CaSn₂F₆ (P1̄), self-trapped electron polaron; r2SCAN+rVV10; polaron self-trapping energy: 0.63 eV; energy level below the conduction band minimum: 1.91 eV; structural distortion energy ΔE_dist: 1.28 eV
La₃AgSiS₇ (P6₃), self-trapped electron polaron; r²SCAN (remark: no self-trapped carrier was found); polaron self-trapping energy: 0.00 eV
brannerite-type ZnV₂O₆ (C2/m), self-trapped electron polaron; r²SCAN; polaron self-trapping energy: 0.42 eV; energy level below the conduction band minimum: 1.14 eV; structural distortion energy ΔE_dist: 0.72 eV; hopping barrier: 0.13 eV
SrSF (Cmce), self-trapped hole (STH); r²SCAN (remark: no self-trapped carrier was found); polaron self-trapping energy: 0.00 eV
Rb₂SbB₃O₈ (P2₁/c), self-trapped electron polaron; r²SCAN; polaron self-trapping energy: 1.15 eV; energy level below the conduction band minimum: 3.08 eV; structural distortion energy ΔE_dist: 1.93 eV; hopping barrier: 0.60 eV
SrCa3O4 (Pm-3m), self-trapped hole; r²SCAN; polaron self-trapping energy: 0.41 eV
Ag₂CdZn₃Ga₂S₈ (P1), self-trapped electron polaron; r²SCAN (remark: no self-trapped carrier was found); polaron self-trapping energy: 0.00 eV